DFT results

compound  symmetry  case  functional  remark  result  lab value
Y3Pd2Ag2  No. 65  -  r2SCAN  -  hyperbolic window width 0.00 eV; avg. Im ε_inter for λ from 800 to 2500 nm 28  -
rock-salt HfC  Fm-3m  -  RPBE  -  bulk modulus K 225 GPa  bulk modulus 241 GPa (298 K)
Ba2TiNbS6  R-3m  -  r2SCAN  -  mean Bader charge on barium atoms 1.56 e; mean Bader charge on titanium atoms 1.78 e; mean Bader charge on niobium atoms 1.94 e; mean Bader charge on sulfur atoms -1.14 e  -
LaCo12B6  No. 166  -  r²SCAN with spin–orbit coupling  -  orbital contribution to the La magnetic moment with spins oriented along the c axis -0.003 μ_B  -
C2H2F5N3S  No. 14  -  r²SCAN+rVV10  -  ΔE(VB1–VB2) 0.00 eV  -
TlFe2S3  No. 11  -  r2SCAN  -  shear modulus G 9.2 GPa; elastic modulus (E) 23.4 GPa; Poisson's ratio σ 0.28; ρ 4.94 g/cc; modulus of hydrostatic compression 13.4 GPa; Ranganathan–Ostoja-Starzewski anisotropy index 4.2  TlFe2S3 (picotpaulite): density 5.2 g/cm³ (calculated from X-ray cell)
LaMg2SnSi  No. 107  -  r2SCAN  -  bulk modulus K 60 GPa  -
Na2UF8  I4/mmm  electrons  r²SCAN with spin–orbit coupling  The electrons are so heavy that they may hop rather than move in bands, which the calculation assumes  Seebeck coefficient α for a doping density of 1e+18/cm³ at 300 K -865 μV/K; Seebeck coefficient α for a doping density of 1e+19/cm³ at 300 K -666 μV/K; Seebeck coefficient α for a doping density of 1e+20/cm³ at 300 K -468 μV/K; Seebeck coefficient α for a doping density of 1e+21/cm³ at 300 K -267 μV/K  -
CeAsSe  No. 62  -  r2SCAN  -  N_5d(EF) of Ce in states/(eV·Ce atom) 0.050; N_4f(EF) of Ce in states/(eV·Ce atom) 0.71; N_4s(EF) of As in states/(eV·As atom) 0.007; N_4p(EF) of As in states/(eV·As atom) 0.083; N_4p(EF) of Se in states/(eV·Se atom) 0.011  -
Mn2GeSe4  I-4  -  r²SCAN+rVV10  -  conduction-band effective mass parallel to the ab plane 0.74 m_e; electron effective mass along the c axis 1.5 m_e  -
corundum (Al2O3)  -  Mg_Al–Zr_Al center  PBE0  -  binding energy Eb ((Mg_Al-Zr_Al) (q = +1) formed from Mg_Al (q = 0) + Zr_Al (q = +1), positive means attraction) 0.26 eV; binding energy Eb ((Mg_Al-Zr_Al) (q = 0) formed from Mg_Al (q = -1) + Zr_Al (q = +1), positive means attraction) 0.57 eV; binding energy Eb ((Mg_Al-Zr_Al) (q = -1) formed from Mg_Al (q = -1) + Zr_Al (q = 0), positive means attraction) 0.14 eV; binding energy Eb ((Mg_Al-Zr_Al) (q = -2) formed from Mg_Al (q = -1) + Zr_Al (q = -1), positive means attraction) -0.41 eV  -
YIrBN  No. 129  -  r2SCAN  -  interband contribution to ε2 at 0.5 eV 8.6; interband contribution to ε2 at 0.75 eV 16; interband contribution to ε2 at 1 eV 34; interband contribution to ε2 at 1.25 eV 21; interband contribution to ε2 at 1.5 eV 12; interband contribution to ε2 at 2 eV 8.7  -
Sr2Ni2Rh  No. 71  -  r2SCAN  -  R at λ = 450 nm 50 %; R at λ = 550 nm 52 %; R at λ = 633 nm 52 %; R at λ = 650 nm 53 %  -
Sc4Co2Pt  No. 166  -  r2SCAN  -  main component Vzz of the EFG tensor at Co -0.46 ×10²¹ V/m²; ηQ(Co) 0.02; Co quadrupolar coupling magnitude 4.64 MHz; highest Co NQR frequency 0.994 MHz  -
Mg14NiZn  No. 38  -  r2SCAN  -  bare plasma frequency ωpl 5.26 eV; rms Fermi velocity ⟨v_F²⟩^(1/2) 8.11 ×10⁵ m/s; interconnect figure of merit ρλ 15.2 ×10⁻¹⁶ Ω m²; plasma frequency along the direction where it is lowest 5.12 eV; largest principal plasma frequency 5.42 eV; ρλ product along the best axis 14.2 ×10⁻¹⁶ Ω m²  -
ordered Y2CSe0.5S0.5  No. 187  -  r2SCAN  -  ΔE(VB1–VB2) 0.00 eV  -